Calculated properties

Crystal & Space group & System & Theory & Remark & Result \\
\hline
RhNiMn2N & P4/mmm & - & r2SCAN & - & states at the Fermi level per eV per atom of its element (Mn 3d) 0.20; states at the Fermi level per eV per atom of its element (Ni 3d) 0.67; states at the Fermi level per eV per atom of its element (Rh 4d) 0.77; states at the Fermi level per eV per atom of its element (N 2p) 0.10 \\
HfSc2CaS6 & R3 & - & r2SCAN & - & largest longitudinal e 0.26 C/m²; largest longitudinal d 3.6 pC/N; largest shear d 6.7 pC/N; size of hydrostatic d 0.2 pC/N; largest longitudinal g 21.1 mV m/N; largest thickness coupling k2 0.3 % \\
AlGaSbAs & R3m & H interstitial defect (H_i) & the study of a defect (r2SCAN, against HSE06's band edges) & - & defect's formation energy in mid-gap, under the growth that favours it 1.48 eV \\
Y6As5F & C2/m & - & r2SCAN & - & plasma frequency 3.33 eV; rms Fermi velocity 5.88 ×10⁵ m/s; resistivity times mean free path 26.9 ×10⁻¹⁶ Ω m²; lowest plasma frequency 3.15 eV; highest plasma frequency 3.46 eV; resistivity times mean free path along best axis 24.9 ×10⁻¹⁶ Ω m² \\
SnNa8Si6O18 & R-3m & - & HSE06 & - & calculated band gap 5.96 eV \\
Pu3AlCs2O12 & R-3m & - & r2SCAN & - & net spin moment (with spin-orbit coupling) 2.83 μB per formula unit \\
La6SnP2Te3 & C2/m & - & r2SCAN+rVV10 & - & permittivity at 633 nm (ε1) 6.0; permittivity at 633 nm (ε2) 4.6 \\
La8P3NTe4 & R-3m & - & r2SCAN+rVV10 & - & wavelength (dip in reflectance) 740 nm; reflectance (dip in reflectance) 13 % \\
BiCu3S4 & Pmn21 & - & r2SCAN & - & field gradient Vzz (Bi) 2.06 ×10²¹ V/m²; field gradient's asymmetry (Bi) 0.66; quadrupole coupling size (Bi) 21.0 MHz; highest NQR line (Bi) 3.38 MHz \\
TaScSr2O6 & P21/c & F replacing O (F_O), Wyckoff 4e, x = 0.2, y = 0.01, z = 0.26 & HSE06 & further charges may be stable & transition level above valence band (+1/0) 5.09 eV; transition level below conduction band (+1/0) 0.00 eV \\
calcium cyanamide (01-12)/Ba2ZnN2 (001) stack & - & - & r2SCAN+rVV10 & - & work of separation 0.561 J/m²; shortest distance across 2.44 Å; interface dipole 0.275 eV \\
Ca3N2 & R-3c & Na on Ca's site, in the growth that favours it most & r2SCAN with HSE06 band edges & - & formation energy with Fermi level at valence band top (charge +2) 1.33 eV; formation energy with Fermi level at valence band top (charge 0) 2.02 eV; formation energy with Fermi level at valence band top (charge -1) 2.47 eV \\
K2Ca(SO4)2·H2O & P21/m & - & r2SCAN & - & highest phonon frequency 3503 cm-1; highest longitudinal phonon frequency at gamma 3500 cm-1; mean phonon frequency 597 cm-1; Debye temperature of the mean phonon frequency 1145 K; widest phonon gap 1793 cm-1; zero point energy 111.0 meV/atom \\
CoVGe & I4mm & - & PBEsol & - & bulk modulus 207 GPa \\
Pm-3m SrTl(110) on I41/amd YPO4(110) & - & - & r2SCAN+rVV10 with HSE06 band edges & this method failed a lab check: a barrier's change between two metals on one substrate & electron barrier 2.33 eV; hole barrier 5.54 eV \\
Mn15Si26 & I-42d & - & B3LYP & - & formation energy 0.23 eV/atom \\